- monoclinic double perovskite Sr$_2$CaMoO$_6$, La replacing Ca, in the growth that favours it most: r²SCAN with HSE06 band edges (remark: further charges may be stable) formation energy with the Fermi level at midgap -1.04 eV
- MgZnZrO$_4$ in Imma: r²SCAN+SOC electronic band gap at the r2SCAN+SOC level 3.76 eV
- La5InSe4 in I4/m, (110) surface, 13.7 Å film: AM05 WF 2.12 eV
- Sr2Pt2Sn3 in C2/m: r²SCAN elastic stiffness constant C$_{11}$ 91.4 GPa, elastic stiffness constant C$_{12}$ 48.6 GPa, elastic stiffness constant C$_{13}$ 39.7 GPa, elastic stiffness constant C$_{22}$ 117 GPa, elastic stiffness constant C$_{23}$ 60.6 GPa, elastic stiffness constant C$_{33}$ 88.3 GPa
- MnSi$_3$P$_3$ in P2$_1$: HSE calculated bandgap energy 0.65 eV
- Na$_4$K$_2$I$_5$Cl in C2/m: HSE unit cell dimension a 8.055 Å, lattice parameter b 14.04 Å, c-axis length 8.041 Å, density 3.256 g/cm^3, ⟨d$_{NN}$⟩ 3.169 Å, conventional unit cell angle β 109.6 deg
- CrNi$_6$Ir in I4/mmm: r²SCAN absolute value of the spin moment μ$_S$ at the Cr site (SOC included) 2.49 μ_B, absolute value of the spin moment μ$_S$ at the Ir site (SOC included) 0.35 μ_B, total spin magnetic moment with spin-orbit coupling 1.10 μB per formula unit
- Ag$_3$Te$_2$ in P-42$_1$m: r²SCAN+rVV10 elastic stiffness constant C$_{11}$ 58.5 GPa, elastic stiffness constant C$_{12}$ 37.8 GPa, elastic stiffness constant C$_{13}$ 55.9 GPa, elastic stiffness constant C$_{33}$ 80.7 GPa, elastic stiffness constant C$_{44}$ 11.2 GPa, elastic stiffness constant C$_{66}$ 13.3 GPa
- ordered Mg$_{0.125}$Cd$_{0.5}$Zn$_{0.375}$S in P3m1, -1.6% uniaxial strain along [0001]: MACE-MPA-0 (machine-learned potential) E(ε) − E(0) 1.554 meV per atom, applied uniaxial stress (σ > 0 for tension) -1.304 GPa
- LaPt$_4$Zn$_6$ in P-6m2: r²SCAN average Bader volume per La atom 21.1 Å³, average Bader volume per Pt atom 22.3 Å³, average Bader volume per Zn atom 12.6 Å³
- barium orthogermanate in P2$_1$/c: r²SCAN cell volume per atom 19.7 Å³/atom
- Ba$_2$ZnMoN$_4$ in Pmmn: r²SCAN occupation n_5p per Ba atom 5.9, centroid of the occupied Ba 5p PDOS (E$_{VBM}$ = 0) -12.04 eV, occupation n_3d per Zn atom 9.9, centroid of the occupied Zn 3d PDOS (E$_{VBM}$ = 0) -6.05 eV, occupation n_4d per Mo atom 4.0, centroid of the occupied Mo 4d PDOS (E$_{VBM}$ = 0) -3.51 eV
- ordered CdSn$_{0.5}$Ge$_{0.5}$P$_2$ in P1: PET-OMat-S+D3(BJ) (machine-learned potential) E$_{form}$ -0.03 eV/atom
- tetragonal CuInSe$_2$(101) with a cubic TbNiSb(110) overlayer: r²SCAN+rVV10 ideal work of separation 1.43 J/m2, shortest interatomic distance across the interface 2.36 Å, interfacial dipole -1.10 eV
- Cu$_2$BeSiTe$_4$ in I-42m: r²SCAN+rVV10 density 5.65 g/cm^3, energy above the lowest-energy combination of other phases 33 meV per atom, E$_{coh}$ 3.54 eV/atom
- Sr$_2$AgUS$_5$ in Cmc2$_1$: r²SCAN+rVV10 energy offset ΔE to the next same-spin valence band 0.11 eV
- Cd2Zn4TeSSe4 in P1: r²SCAN electron effective mass m* 0.12 m0
- Co4Se4Br3Cl in P1: r²SCAN+rVV10 (remark: doubtful) electron effective mass m* 0.62 m0
- Pd contact to c-BN(110): r²SCAN with HSE06 band edges (remark: this method failed its lab check) φ$_{Bn}$ 3.09 eV, φ$_{Bp}$ 2.69 eV
- La$_2$Pt$_4$Ge$_3$As in P-4m2: r²SCAN minimum Pt–Ge interatomic distance 2.49 Å, minimum Pt–As interatomic distance 2.53 Å, minimum La–Ge interatomic distance 3.31 Å
- monoclinic Lu$_2$SiO$_5$(20-1) with an orthorhombic PdSi(101) overlayer: r²SCAN+rVV10 (remark: this method failed a lab check: work of separation) ideal work of separation 1.07 J/m2
- Fischer's salt (K$_3$Co(NO$_2$)$_6$): HSE calculated bandgap energy 4.55 eV
- barium copper sulfur fluoride in P4/nmm: r²SCAN E above hull 0.0 meV per atom, E$_{coh}$ 4.72 eV/atom, density 5.51 g/cm^3
- (NH4)3NaLiAl7SnF30 in P1, start: r²SCAN: GW (G₀W₀@r²SCAN) calculated bandgap energy 10.45 eV
- AmMoN$_3$ in C2/c: r²SCAN total spin magnetic moment with spin-orbit coupling 5.84 μB per formula unit
- Na$_3$TcN$_3$ in P2$_1$/c: r²SCAN average Bader volume per Na atom 9.2 Å³, average Bader volume per Tc atom 14.1 Å³, average Bader volume per N atom 20.7 Å³
- MgIn2Te2Se2 in C2, (10-1) surface: r²SCAN+rVV10 surface χ (semilocal DFT) 4.58 eV, surface semi-local DFT ionization potential (IP) 6.16 eV
- La$_3$MoO$_6$ in R-3, at 300 K: r²SCAN+U median mean free path of heat-carrying phonons 100 nm, median v$_g$ (heat carriers) 2.5 km/s, median relaxation time of heat-carrying phonons 29 ps
- Y$_2$CO in R-3m: r²SCAN magnetization M 0.00 μB per atom
- Ca$_3$La$_6$BC$_2$Sn$_3$ in C2/m: r²SCAN average DOS within approximately ±0.4 eV of the Fermi level 0.435 states/eV per atom
- C$_7$H$_7$I$_2$N in Pbcn: r²SCAN+rVV10 EFG tensor eigenvalue V$_{zz}$ for N -9.42 ×10²¹ V/m², electric field gradient asymmetry η at the nitrogen nucleus 0.07, size of the N NMR quadrupolar coupling C$_Q$ 4.65 MHz, position of the highest-frequency peak in the nitrogen NQR spectrum 3.57 MHz, EFG tensor eigenvalue V$_{zz}$ for I 107 ×10²¹ V/m², electric field gradient asymmetry η at the iodine nucleus 0.13
- Ba$_2$VSe$_3$F$_2$ in Pnma: r²SCAN V magnetic moment 1.08 μ_B